Formula	Space group	Functional	Result
orthorhombic NaNiUSe₃	Cmcm	r2SCAN	Ni-site μ_spin magnitude (incl. SOC) 0.80 Bohr magnetons; U-site μ_spin magnitude (incl. SOC) 1.81 Bohr magnetons; net spin moment μS from a spin-orbit calculation 0.91 μB per formula unit
Ti2PtCu	I4/mmm	r2SCAN	Ti-site μ_spin magnitude (incl. SOC) 0.61 Bohr magnetons
tetragonal Mn₆CoPt	P4/mmm	r2SCAN	Co-site μ_spin magnitude (incl. SOC) 1.14 Bohr magnetons; net spin moment μS from a spin-orbit calculation 7.11 μB per formula unit
cubic Sc₃Sn	Pm3̄m	r2SCAN	Sc-site μ_spin magnitude (incl. SOC) 0.65 Bohr magnetons; net spin moment μS from a spin-orbit calculation 2.65 μB per formula unit